Calculated properties

TiCuAl2 (space group P-6m2) by r²SCAN (remark: doubtful) → resistivity from phonons at 300 K (in the basal plane) 12.65 μΩ cm, electron-phonon coupling constant λ 0.307
Zn2PN3 (space group Cmc21) by HSE → theoretical least direct gap 4.97 eV
AuCu3-type In₃Y (space group #221), -3% biaxial strain in the (001) plane by GGA-PBE (remark: doubtful) → mean Fermi velocity 6.791 10⁵ m/s
tetragonal CsGaSe₂ (space group #119) by r²SCAN+rVV10 → theoretical least direct gap 1.61 eV